{"compound": "YSc₂O₄", "space_group": "Cmcm", "method": "DFT (r2SCAN)", "DOS(EF) [per eV per atom]": 0.14}
{"compound": "RuSbAs", "space_group": "Pmn2₁", "method": "DFT (r2SCAN)", "remark": "signs depend on the cell's orientation", "electro-optical coefficient r13 [pm/V]": -1.95, "electro-optical coefficient r33 [pm/V]": -1.89, "electro-optical coefficient r51 [pm/V]": -0.98, "electro-optical coefficient r23 [pm/V]": -0.98, "electro-optical coefficient r42 [pm/V]": -0.43}
{"compound": "NCl", "space_group": "P-1", "method": "rev-vdW-DF2", "cell parameter a [angstrom]": 3.746, "b lattice parameter [angstrom]": 5.056, "lattice parameter c [angstrom]": 5.252, "volumetric mass density [g/cm³]": 1.742, "mean nearest-neighbour distance [angstrom]": 1.559, "shortest N nearest-neighbor distance [angstrom]": 1.111}
{"compound": "hexagonal boron nitride", "system": "diffusion of interstitial Ti, charge state +2, unpaired electrons: 2", "method": "DFT (r2SCAN)", "remark": "this method missed its lab check", "migration energy within the (0 0 1) plane [eV]": 0.90}